DFT results

BiCrGeO5 (space group P-1) by r²SCAN+U -> largest sphere-integrated spin magnetisation 2.38 μB, relative energy of the lowest-lying non-altermagnetic spin structure (lowest altermagnet taken as zero) -1.1 meV per magnetic atom
Fe3GeMn2 (space group I4_1/amd) by DFT (r2SCAN) -> largest sphere-integrated spin magnetisation 3.20 μB
AgCdF6 (space group P-1) by DFT (r2SCAN) -> largest sphere-integrated spin magnetisation 0.39 μB
CsYMnS3 (space group Cmcm) by r²SCAN+rVV10 -> largest sphere-integrated spin magnetisation 4.00 μB
Br8In3Tl3V (space group R-3m) by r²SCAN+U+rVV10 -> largest sphere-integrated spin magnetisation 2.62 μB
Fe6La12Zn (space group Immm) by DFT (r2SCAN) -> largest sphere-integrated spin magnetisation 2.42 μB
CoO9Sr3Ti2 (space group P-3m1) by r²SCAN+U -> largest sphere-integrated spin magnetisation 0.98 μB
As2CuO6 (space group C2/m) by r²SCAN+U -> largest sphere-integrated spin magnetisation 0.78 μB